Simulation summary

HSE06, on the structure from r²SCAN, of the electrons alone, at long wavelengths gives InCuP4 (No. 22) a birefringence in HSE06 of 0.598 and a refractive index in HSE06 of 3.576.